DFT results

With r2SCAN+U, we obtain for Ba2Eu3Cu2Mn2O12 (#139) an enthalpy of formation of -2.5 eV/atom. Calculations on GeTiN2O (I4mm) with r2SCAN+rVV10 yield an enthalpy of formation of -1.2 eV/atom. Calculations on H4B2O4 (P21/c) with MS2 yield an enthalpy of formation of -1.4 eV/atom. Measurements on H4B2O4 (phase not stated) find a formation enthalpy of -335.6 kcal/mol (single crystal, 298 K, reaction calorimetry). With r2SCAN, we obtain for YIrSbO (P4/nmm) an enthalpy of formation of -1.8 eV/atom.